Calculated properties

amorphous Ge–Se–S (28 at.% Ge, 37 at.% Se and 35 at.% S) / r2SCAN+rVV10 (remark: a learned potential made the glass; this method failed its lab check; its conductivities tend to be low) / Allen–Feldman thermal conductivity κ_AF at T = 600 K 0.152 W/m·K
amorphous As–Sb–Se (9 at.% As, 19 at.% Sb and 72 at.% Se) / r2SCAN+rVV10 (remark: a learned potential made the glass; this method failed its lab check; its conductivities tend to be low) / Allen–Feldman thermal conductivity κ_AF at T = 600 K 0.149 W/m·K
amorphous TaScTiLaOx (Ta:Sc:Ti:La = 59:23:13:5) / r2SCAN+rVV10 (remark: a learned potential made the glass; this method failed its lab check; its conductivities tend to be low) / Allen–Feldman thermal conductivity κ_AF at T = 100 K 0.380 W/m·K / Allen–Feldman thermal conductivity κ_AF at T = 150 K 0.529 W/m·K / Allen–Feldman thermal conductivity κ_AF at T = 200 K 0.640 W/m·K / Allen–Feldman thermal conductivity κ_AF at T = 250 K 0.721 W/m·K / Allen–Feldman thermal conductivity κ_AF at T = 400 K 0.857 W/m·K / Allen–Feldman thermal conductivity κ_AF at T = 500 K 0.901 W/m·K
amorphous CaBAlOx (Ca:B:Al = 36:35:29) / r2SCAN+rVV10 (remark: a learned potential made the glass; this method failed its lab check; its conductivities tend to be low) / Allen–Feldman thermal conductivity κ_AF at T = 600 K 0.938 W/m·K
amorphous As32Ge18S50 / r2SCAN+rVV10 (remark: a learned potential made the glass; this method failed its lab check; its conductivities tend to be low) / Allen–Feldman thermal conductivity κ_AF at T = 100 K 0.152 W/m·K / Allen–Feldman thermal conductivity κ_AF at T = 150 K 0.168 W/m·K / Allen–Feldman thermal conductivity κ_AF at T = 200 K 0.175 W/m·K / Allen–Feldman thermal conductivity κ_AF at T = 250 K 0.180 W/m·K / Allen–Feldman thermal conductivity κ_AF at T = 400 K 0.185 W/m·K / Allen–Feldman thermal conductivity κ_AF at T = 500 K 0.187 W/m·K
amorphous Ge–Sb–Se (7 at.% Ge, 35 at.% Sb and 58 at.% Se) / r2SCAN+rVV10 (remark: a learned potential made the glass; this method failed its lab check; its conductivities tend to be low) / Allen–Feldman thermal conductivity κ_AF at T = 100 K 0.146 W/m·K / Allen–Feldman thermal conductivity κ_AF at T = 150 K 0.156 W/m·K / Allen–Feldman thermal conductivity κ_AF at T = 200 K 0.160 W/m·K / Allen–Feldman thermal conductivity κ_AF at T = 250 K 0.162 W/m·K / Allen–Feldman thermal conductivity κ_AF at T = 400 K 0.164 W/m·K / Allen–Feldman thermal conductivity κ_AF at T = 500 K 0.164 W/m·K
amorphous tantalum bismuth oxide (Bi/(Ta+Bi) = 0.17) / r2SCAN+rVV10 (remark: a learned potential made the glass; this method failed its lab check; its conductivities tend to be low) / Allen–Feldman thermal conductivity κ_AF at T = 100 K 0.332 W/m·K / Allen–Feldman thermal conductivity κ_AF at T = 150 K 0.444 W/m·K / Allen–Feldman thermal conductivity κ_AF at T = 200 K 0.525 W/m·K / Allen–Feldman thermal conductivity κ_AF at T = 250 K 0.585 W/m·K / Allen–Feldman thermal conductivity κ_AF at T = 400 K 0.690 W/m·K / Allen–Feldman thermal conductivity κ_AF at T = 500 K 0.724 W/m·K
amorphous BPSiOx (B:P:Si = 53:26:21) / r2SCAN+rVV10 (remark: a learned potential made the glass; this method failed its lab check; its conductivities tend to be low) / Allen–Feldman thermal conductivity κ_AF at T = 100 K 0.352 W/m·K / Allen–Feldman thermal conductivity κ_AF at T = 150 K 0.483 W/m·K / Allen–Feldman thermal conductivity κ_AF at T = 200 K 0.584 W/m·K / Allen–Feldman thermal conductivity κ_AF at T = 250 K 0.662 W/m·K / Allen–Feldman thermal conductivity κ_AF at T = 400 K 0.816 W/m·K / Allen–Feldman thermal conductivity κ_AF at T = 500 K 0.880 W/m·K
amorphous AlTiHfOx (Al:Ti:Hf = 65:19:16) / r2SCAN+rVV10 (remark: a learned potential made the glass; this method failed its lab check; its conductivities tend to be low) / Allen–Feldman thermal conductivity κ_AF at T = 100 K 0.429 W/m·K / Allen–Feldman thermal conductivity κ_AF at T = 150 K 0.682 W/m·K / Allen–Feldman thermal conductivity κ_AF at T = 200 K 0.884 W/m·K / Allen–Feldman thermal conductivity κ_AF at T = 250 K 1.04 W/m·K / Allen–Feldman thermal conductivity κ_AF at T = 400 K 1.29 W/m·K / Allen–Feldman thermal conductivity κ_AF at T = 500 K 1.38 W/m·K
amorphous AlSiYOx (Al:Si:Y = 50:30:20) / r2SCAN+rVV10 (remark: a learned potential made the glass; this method failed its lab check; its conductivities tend to be low) / Allen–Feldman thermal conductivity κ_AF at T = 100 K 0.436 W/m·K / Allen–Feldman thermal conductivity κ_AF at T = 150 K 0.625 W/m·K / Allen–Feldman thermal conductivity κ_AF at T = 200 K 0.761 W/m·K / Allen–Feldman thermal conductivity κ_AF at T = 250 K 0.859 W/m·K / Allen–Feldman thermal conductivity κ_AF at T = 400 K 1.03 W/m·K / Allen–Feldman thermal conductivity κ_AF at T = 500 K 1.08 W/m·K
amorphous AlSiYOx (Al:Si:Y = 40:30:30) / r2SCAN+rVV10 (remark: a learned potential made the glass; this method failed its lab check; its conductivities tend to be low) / Allen–Feldman thermal conductivity κ_AF at T = 600 K 1.06 W/m·K
amorphous Zr77Ge5Te18 oxide / r2SCAN+rVV10 (remark: a learned potential made the glass; this method failed its lab check; its conductivities tend to be low) / Allen–Feldman thermal conductivity κ_AF at T = 600 K 0.994 W/m·K
amorphous Zn-Ga-In-O (cation ratio Zn:Ga:In = 67:25:8) / r2SCAN+rVV10 (remark: a learned potential made the glass; this method failed its lab check; its conductivities tend to be low) / Allen–Feldman thermal conductivity κ_AF at T = 100 K 0.465 W/m·K / Allen–Feldman thermal conductivity κ_AF at T = 150 K 0.591 W/m·K / Allen–Feldman thermal conductivity κ_AF at T = 200 K 0.674 W/m·K / Allen–Feldman thermal conductivity κ_AF at T = 250 K 0.729 W/m·K / Allen–Feldman thermal conductivity κ_AF at T = 400 K 0.813 W/m·K / Allen–Feldman thermal conductivity κ_AF at T = 500 K 0.838 W/m·K
amorphous Si12Te88 / r2SCAN+rVV10 (remark: a learned potential made the glass; this method failed its lab check; its conductivities tend to be low) / Allen–Feldman thermal conductivity κ_AF at T = 100 K 0.114 W/m·K / Allen–Feldman thermal conductivity κ_AF at T = 150 K 0.118 W/m·K / Allen–Feldman thermal conductivity κ_AF at T = 200 K 0.119 W/m·K / Allen–Feldman thermal conductivity κ_AF at T = 250 K 0.120 W/m·K / Allen–Feldman thermal conductivity κ_AF at T = 400 K 0.121 W/m·K / Allen–Feldman thermal conductivity κ_AF at T = 500 K 0.121 W/m·K
amorphous AlBMgOx (Al:B:Mg = 41:37:22) / r2SCAN+rVV10 (remark: a learned potential made the glass; this method failed its lab check; its conductivities tend to be low) / Allen–Feldman thermal conductivity κ_AF at T = 100 K 0.476 W/m·K / Allen–Feldman thermal conductivity κ_AF at T = 150 K 0.699 W/m·K / Allen–Feldman thermal conductivity κ_AF at T = 200 K 0.859 W/m·K / Allen–Feldman thermal conductivity κ_AF at T = 250 K 0.972 W/m·K / Allen–Feldman thermal conductivity κ_AF at T = 400 K 1.16 W/m·K / Allen–Feldman thermal conductivity κ_AF at T = 500 K 1.22 W/m·K
amorphous Si58H42 at 1.839 g/cm³ / r2SCAN+rVV10 (remark: a learned potential made the glass; this method failed its lab check; its conductivities tend to be low) / Allen–Feldman thermal conductivity κ_AF at T = 600 K 0.515 W/m·K